Crystal; Space group; Functional; Maximum theoretical PV efficiency for a 0.5-micrometer-thick absorber (direct absorption only) [%]
Na₃Np₃HfS₈; R-3m, rhombohedral; r²SCAN shifted to the HSE06 gap; 28.3